Calculated properties

| formula | symmetry | system | theory | surface ionization energy [eV] |
|---|---|---|---|---|
| Ag2ZnI4 (silver zinc iodide) | Pmn2_1 | (010) slab, terminated by Ag2I2 over Zn, from the bulk band edges | r²SCAN+rVV10 | 6.25 |
| ordered PbSe0.5Te0.5 | P2/m | (110) slab, 3.8 Å thick | HSE12 | 4.60 |
| In2Te2S | Imm2 | (130) slab, terminated by In over Te, from the bulk band edges | r²SCAN+rVV10 | 6.31 |
| MgF2 (magnesium difluoride) | Pbcn | (110) slab, terminated by F over Mg, from the bulk band edges | HSE06 | 10.85 |
| InGe2As | Pmn2_1 | (010) slab | r²SCAN+rVV10 | 4.46 |
| BiInS | C2/m | (100) slab | r²SCAN+rVV10 | 4.90 |
| C12H8Cl2N4Ni | P2_1/c | (001) slab, terminated by N over C, from the bulk band edges | HSE06 | 7.78 |
| Y2Bi2O7 | P2_1 | (101) slab, terminated by 3 O over Bi, BiO2, BiO, YO2, BiO, Y, YO2 and YO3, from the bulk band edges | HSE06 | 6.31 |